In experiments on Cu4O3 (paramelaconite, I41/amd), the optical gap is 1.75 eV (298 K, approximate, sputtered film, direct allowed transition assumed, Tauc plot). With CAM-B3LYP, we obtain for Cu4O3 (I4_1/amd) (based on the r2SCAN crystal structure) a calculated bandgap energy of 5.7 eV. Calculations on ZrOSe (P213) with HSE06 yield a calculated bandgap energy of 2.9 eV.